cubic double perovskite AlO6Sr2Ta; r2SCAN+D3(BJ); volume of the conventional unit cell 468.0 Å³; number of formula units Z 4
orthorhombic CrIr5Sc6 (space group Immm); DFT-r2SCAN; unit-cell volume (24 atoms) 406.9 Å³; volume per atom 16.96 Å³
Heusler VMn2Al (space group Fm-3m); DFT-r2SCAN (remark: doubtful); volume of the unit cell 221.8 Å³; number of formula units Z 4
trigonal F6HgInRb (space group P312); N12; volume of the conventional unit cell 178.0 Å³; number of formula units Z 1
Pd2Se3 (space group Cmcm); rev-vdW-DF2; volume of the unit cell 454.3 Å³; number of atoms in the cell 20
hexagonal Mn3TaZr3 (space group P6mm); DFT-r2SCAN; volume of the conventional unit cell (Z = 1) 127.4 Å³; volume per atom 18.20 Å³
gamma-InSe (space group R3m); MACE-MPA-0 (a learned potential that was trained on PBE), at its own relaxed structure and not DFT's; cell volume (hexagonal axes, 12 atoms) 400.6 Å³; volume per atom 33.38 Å³
cubic Ga4Mn (space group Im-3m); DFT-HSE06; volume of the conventional unit cell 181.4 Å³; number of atoms in the cell 10
triclinic Ga12S11Te (space group P1); HSE06+D3; conventional cell volume 1555 Å³; number of formula units Z 3
trigonal Ge2Pt3SiTi3 (space group P3m1); DFT-PBE; cell volume 158.7 Å³; number of atoms in the cell 9
monoclinic Bi3F13Sr2 (space group Cm); DFT-PBE; unit-cell volume 581.8 Å³; number of atoms in the cell 36
trigonal Fe2Ni (space group P-3m1); MEAM (force field); conventional cell volume 34.82 Å³; number of formula units Z 1